Simulation summary

## AgTi5Zn4 (P4/mmm, tetragonal)
DFT (r2SCAN) results
calculated bandgap energy: 0.00 eV

## Al2MgNi (Cmcm, orthorhombic)
DFT (r2SCAN) results
calculated bandgap energy: 0.00 eV

## FeH2O10P3 (P2_1/c, monoclinic)
hybrid DFT (HSE06) results
calculated bandgap energy: 4.41 eV

## Al3GaP4 (Pmm2, orthorhombic), (100) biaxial strain, ε∥ = +1.5%, ε⊥ = 0
DD-RSH-CAM results
calculated bandgap energy: 2.30 eV

## Cs2Ca3(SO4)4 (P21/c)
hybrid DFT (HSE06) results
calculated bandgap energy: 7.21 eV

## C5H12N2S (P2_1/c, monoclinic), under 1 GPa pressure
DFT (LDA) results
calculated bandgap energy: 3.80 eV

## As4Cs2GeZn3 (C222, orthorhombic)
r²SCAN+rVV10 results
calculated bandgap energy: 0.00 eV

## AlInO3 (Pnma, orthorhombic)
hybrid DFT (HSE06) results
calculated bandgap energy: 4.13 eV

## Sb2Sc3Te, thin (010)-oriented layer, ~12 Å thick ({110} of the parent cubic lattice), outermost Sb replaced by Nb
HSE03 results
calculated bandgap energy: 0.00 eV

## (100)-oriented Pt5Sn surface (C2/m, monoclinic), film thickness 4.2 Å
HISS results
calculated bandgap energy: 0.00 eV

## BaCl6Si (Fm-3m, cubic)
MGGAC results
calculated bandgap energy: 4.26 eV

## Br6Rb3Sb (Fm-3m, cubic), under 3 GPa pressure
HSE06@PBE results
calculated bandgap energy: 3.49 eV

## IMnO2Sb (P2_1/m, monoclinic), in the CdSbO2I lattice
PBEsol+DMFT results
calculated bandgap energy: 3.52 eV

## Pb2Cd2S3Te (Amm2)
HSE12 results
calculated bandgap energy: 1.75 eV

## Ag6Al3Ga2 (R-3m, rhombohedral)
DFT (r2SCAN) results
calculated bandgap energy: 0.00 eV

## PbSi5 (Fmm2, orthorhombic), -3% strain along the [100] axis, no transverse cell relaxation
AM05 results
calculated bandgap energy: 0.00 eV

## AuZnGa4 (P222)
DFT (r2SCAN) results
calculated bandgap energy: 0.00 eV

## Ag7EuF32O8TiV7 (P1, triclinic)
hybrid DFT (HSE06) results
calculated bandgap energy: 0.36 eV

## cubic CaSiO3 perovskite (Pm-3m)
hybrid DFT (HSE06) results
calculated bandgap energy: 5.83 eV

## TaWCo3 (Cc)
DFT-PBEsol results
calculated bandgap energy: 0.00 eV

## Co3NiZr2 (R-3m, rhombohedral)
mBEEF results
calculated bandgap energy: 0.00 eV

## Br2Ca7H12 (P-6, hexagonal)
hybrid DFT (HSE06) results
calculated bandgap energy: 4.66 eV

## Ag3Br6Cl2Tl (C2/m, monoclinic)
hybrid DFT (HSE06) results
calculated bandgap energy: 0.00 eV

## Al2Pd (Fm-3m, cubic), ε_biax = -0.5% in the (110) plane
hybrid DFT (HSE06) results
calculated bandgap energy: 0.00 eV

## FRb3S (Pm-3m, cubic)
GW (G0W0@r²SCAN) results
calculated bandgap energy: 4.07 eV

## CoFe12Ni3 (Pm-3m, cubic)
DFT (r2SCAN) results
calculated bandgap energy: 0.00 eV

## alpha-NaFeO2-type SrHfN2 (R-3m), -2% biaxial strain in the (0001) plane
DFT (r2SCAN) results
calculated bandgap energy: 0.48 eV

## AlGa2InP4 (Cm, monoclinic)
GW (G0W0@r²SCAN) results
calculated bandgap energy: 1.26 eV

## Ag5Pt3 (Cmmm, orthorhombic)
DFT (r2SCAN) results
calculated bandgap energy: 0.00 eV

## Ba2MoWO8 (I-4)
TASK results
calculated bandgap energy: 5.17 eV

## cubic ruthenium tetroxide
hybrid DFT (HSE06) results
calculated bandgap energy: 3.56 eV

## Ag2Cl6CoMn (R3, rhombohedral)
r²SCAN+U results
calculated bandgap energy: 2.47 eV